Simulation summary

Q: What does r²SCAN give for ordered YCu2Ge1.5Si0.5 (P-4m2, No. 115)?
A: The closest Cu–Ge contact distance is 2.36 Å, the closest Cu–Si contact distance is 2.41 Å and the closest Y–Ge contact distance is 3.09 Å.

Q: What does r²SCAN give for Ti10CrBi4Sb (I422, No. 97)?
A: The closest Cr–Sb contact distance is 2.67 Å, the Ti–Ti nearest-neighbor distance is 2.67 Å, the closest Ti–Cr contact distance is 2.73 Å and the closest Ti–Bi contact distance is 2.82 Å.

Q: What does r2SCAN+rVV10 give for RbSrInTe3 (Cmcm, No. 63)?
A: The closest In–Te contact distance is 2.75 Å, the closest Sr–Te contact distance is 3.32 Å and the closest Rb–Te contact distance is 3.69 Å.

Q: What does r²SCAN give for Y2Co3Si5 (C2/c, No. 15)?
A: The closest Co–Si contact distance is 2.24 Å and the closest Y–Si contact distance is 2.84 Å.

Task: estimate the r²SCAN result for Sc4Zn3Ga (R-3m).
Answer: closest Sc–Zn contact distance 2.84 Å and closest Sc–Ga contact distance 2.89 Å

Q: What does r2SCAN+U give for Na3Np4O12 (R-3)?
A: The closest Np–O contact distance is 1.96 Å and the closest Na–O contact distance is 2.37 Å.

Q: What does r²SCAN give for Li2CaCeF8 (I-4)?
A: The closest Li–F contact distance is 1.89 Å, the closest Ce–F contact distance is 2.25 Å and the closest Ca–F contact distance is 2.32 Å.

Q: What does r²SCAN give for MgGa4Al (C2/m, No. 12)?
A: The Ga–Ga nearest-neighbor distance is 2.62 Å, the closest Ga–Al contact distance is 2.76 Å and the closest Mg–Ga contact distance is 2.93 Å.

Q: What does r2SCAN+rVV10 give for C2O2Cl4 (P21/c, No. 14)?
A: The closest C–O contact distance is 1.19 Å and the closest C–Cl contact distance is 1.73 Å.

Q: What does r2SCAN+U give for Ni3Mn2Nb(PO4)6 (P1, No. 1)?
A: The closest P–O contact distance is 1.49 Å, the closest Nb–O contact distance is 1.89 Å, the closest Ni–O contact distance is 1.91 Å and the closest Mn–O contact distance is 1.97 Å.

Q: What does r2SCAN+rVV10 give for RbBa2Cl5 (Immm)?
A: The closest Ba–Cl contact distance is 2.92 Å and the closest Rb–Cl contact distance is 3.72 Å.

Q: What does r²SCAN give for Mg8IrCu2 (C2/m, No. 12)?
A: The closest Mg–Cu contact distance is 2.66 Å and the closest Mg–Ir contact distance is 2.67 Å.

Q: What does r2SCAN+rVV10 give for YPSe2S2 (P-1, No. 2)?
A: The closest P–S contact distance is 2.00 Å, the closest P–Se contact distance is 2.22 Å and the closest Y–S contact distance is 2.72 Å.

Q: What does r²SCAN give for RbNaMoO4 (P21/m, No. 11)?
A: The closest Mo–O contact distance is 1.76 Å, the closest Na–O contact distance is 2.34 Å and the closest Rb–O contact distance is 2.77 Å.

Q: What does r²SCAN give for SrMgTiPt2 (I-4m2, No. 119)?
A: The closest Mg–Pt contact distance is 2.62 Å, the closest Ti–Pt contact distance is 2.62 Å and the closest Sr–Pt contact distance is 3.33 Å.

Q: What does r²SCAN give for Ba2RhIrGa6 (C2/m, No. 12)?
A: The closest Rh–Ga contact distance is 2.45 Å, the closest Ir–Ga contact distance is 2.47 Å and the closest Ba–Ga contact distance is 3.39 Å.